{"compound": "Al₂Mo", "space_group": "No. 123", "method": "EAM (force field)", "volume of the unit cell (Z = 1) [Å³]": 65.92}
{"compound": "Y₃O₂NS", "space_group": "No. 186", "method": "r²SCAN", "cell volume [Å³]": 237.3, "number of formula units Z": 2}
{"compound": "SnSSe", "space_group": "No. 74", "method": "r²SCAN", "cell volume V (24 atoms) [Å³]": 610.4, "volume per atom [Å³]": 25.43}
{"compound": "Cd₈Zn₂SeS₇Te₂", "space_group": "No. 5", "method": "r²SCAN", "unit-cell volume (40 atoms) [Å³]": 1050}
{"compound": "Ba₂LaBiO₆", "space_group": "No. 148", "method": "HSE", "cell volume V (hexagonal axes) [Å³]": 506.6, "number of formula units Z": 3}
{"compound": "SrCuTeO₅", "space_group": "No. 15", "method": "r2SCAN+U", "conventional cell volume [Å³]": 418.6, "number of atoms in the cell": 32}
{"compound": "Hf6Bi2P", "space_group": "P-62m", "method": "MACE-MPA-0 (machine-learned potential)", "cell volume (9 atoms) [Å³]": 190.7}
{"compound": "CoCuAl2", "space_group": "P2/m", "method": "GGA-PBEsol", "cell volume [Å³]": 49.95, "number of atoms in the cell": 4}
{"compound": "rock-salt BaSe", "space_group": "No. 225", "method": "DFT-LDA", "unit-cell volume [Å³]": 273.7, "number of formula units Z": 4, "volume per atom [Å³]": 34.22}
{"compound": "GeSi31O64", "space_group": "C2", "method": "r²SCAN", "unit-cell volume [Å³]": 2749, "number of formula units Z": 2, "volume per atom [Å³]": 14.32}
{"compound": "Mg₂Zr₂Al", "space_group": "No. 139", "method": "r²SCAN", "cell volume (Z = 2) [Å³]": 211.4}
{"compound": "SrLiIn₄Pd₂", "space_group": "No. 71", "method": "r²SCAN", "unit-cell volume (Z = 2) [Å³]": 356.7, "volume per atom [Å³]": 22.29}
{"compound": "CaSc2ZrO6", "space_group": "P4/mmm", "method": "SevenNet-0+D3(BJ) (machine-learned potential)", "unit-cell volume [Å³]": 125.0, "number of formula units Z": 1}
{"compound": "CaSc₂TiO₆", "space_group": "No. 146", "method": "MS-PBEl", "unit cell volume (hexagonal axes, Z = 3) [Å³]": 367.7, "volume per atom [Å³]": 12.26}
{"compound": "SrSn₆N₈", "space_group": "No. 44", "method": "GGA-PBEsol", "conventional cell volume [Å³]": 551.7, "number of formula units Z": 2}
{"compound": "LaAu₂ZnAl", "space_group": "No. 119", "method": "PET-OMAD-S (machine-learned potential)", "volume of the conventional unit cell (10 atoms) [Å³]": 204.6}
{"compound": "InGaSe₂", "space_group": "No. 187", "method": "SevenNet-l3i5+D3(BJ) (machine-learned potential)", "unit cell volume [Å³]": 217.9, "number of formula units Z": 2}
{"compound": "KTh2O2", "space_group": "I4/mmm", "method": "r²SCAN", "conventional cell volume [Å³]": 312.0, "number of formula units Z": 2, "volume per atom [Å³]": 31.20}
{"compound": "LiGaO₂", "space_group": "No. 194", "method": "PET-MAD-S 1.6 (machine-learned potential)", "unit cell volume [Å³]": 85.88, "number of formula units Z": 2}
{"compound": "ZnCrN₂", "space_group": "No. 186", "method": "GGA-PBEsol", "volume of the unit cell [Å³]": 72.62, "number of formula units Z": 2}
{"compound": "Hf2TaPtS8", "space_group": "P3m1", "method": "optB88-vdW", "volume of the unit cell (Z = 1) [Å³]": 251.9}
{"compound": "LiLu₂Al₃C₄", "space_group": "No. 6", "method": "r2SCAN+rVV10", "unit-cell volume [Å³]": 120.0, "number of atoms in the cell": 10}
{"compound": "BaPdAg2In4", "space_group": "R-3m", "method": "r²SCAN", "cell volume (hexagonal axes, 24 atoms) [Å³]": 591.8}
{"compound": "Al₄TeSeS₂", "space_group": "No. 156", "method": "PBE+D3(BJ)", "unit cell volume [Å³]": 194.1, "number of formula units Z": 1}